PtSBr2 (P-1) by r2SCAN+rVV10 shifted to the HSE06 gap -> calculated absorption onset energy minus bandgap 0.08 eV, lowest photon energy with direct absorption coefficient α_dir ≥ 10 μm⁻¹ 2.80 eV, direct absorption coefficient at 589 nm 0.00 per μm, ideal solar cell efficiency η (thickness L = 0.5 μm, direct absorption) 14.0 %
Sr2BiCmO6 (No. 14) by r2SCAN shifted to the HSE06 gap -> calculated absorption onset energy minus bandgap 0.37 eV, lowest photon energy with direct absorption coefficient α_dir ≥ 10 μm⁻¹ 2.97 eV, direct absorption coefficient at 589 nm 0.00 per μm, ideal solar cell efficiency η (thickness L = 0.5 μm, direct absorption) 6.1 %